* Co2Pd2Ni5 (100) (space group C2/m), 20.5 Å thick film: MACE-MPA-0 (machine-learned potential) γ_surf 2.68 J/m²
* Si3B22C4 (11-1) (space group P1): r2SCAN (remark: may be polar) γ_surf 2.92 J/m²
* ScCo3Al2 (space group P4/mmm): rVV10 mean density of states in a window of roughly ±0.2 eV centred on E_F 0.509 states/eV per atom
* BaMoO3(SeO3) (space group P2_1/c), chlorine-on-oxygen substitution, Wyckoff position 4e (0.49, 0.15, 0.33), at the chemical potential limit most favorable to the defect: r²SCAN with HSE06 band edges (remark: further charges may be stable) formation energy (charge +1, Fermi level at VBM) -0.81 eV, formation energy (charge 0, Fermi level at VBM) 2.23 eV, formation energy (charge -1, Fermi level at VBM) 5.18 eV
* BaIn2P2 (space group P2_1/c): r²SCAN+rVV10 shifted to the HSE06 gap calculated onset energy in excess of the band gap E_g 0.27 eV, photon energy hν at the 10 per micron onset of direct absorption 2.25 eV, α at 589 nm (direct transitions only) 4.8 per μm, photovoltaic efficiency limit of a 0.5 μm film from direct optical transitions 20.6 %
* BaCo2Cl6 (space group P-31m): r2SCAN net magnetic moment μ 0.67 Bohr magnetons per atom
* MnHfF8 (space group P4_2/mmc): r2SCAN calculated density 4.04 g cm⁻³, formation energy with respect to competing phases 39 meV atom⁻¹, atomization energy per atom 4.95 eV/atom
* Cu2GeS3 (space group P31m): r2SCAN volume-normalised absorption cross-section of a small spherical particle in water over 400–700 nm 11 μm²/μm³, volume-normalised absorption cross-section of a small spherical particle in water over 700–1350 nm 4.5 μm²/μm³
* Cs2MgHg2Te4 (space group I222), temperature: 300: Boltzmann equation in r²SCAN+rVV10 mean relative spectral width of the phonon modes at room temperature from Boltzmann transport theory at the r²SCAN level 6.65 %
* YNi2Ge2 (space group I4/mmm): r2SCAN formation energy from the elements -0.72 eV/atom
* AgGaGeSe4 (space group I-4): r²SCAN+rVV10 valence-band separation E_v1 − E_v2 0.00 eV
* Ca2CoWO6 (space group P2_1/c), neutral tungsten vacancy defect, 40-atom host supercell: PBEsol total spin moment m_s of the cell 10 μ_B, largest on-site spin moment 1.890 μ_B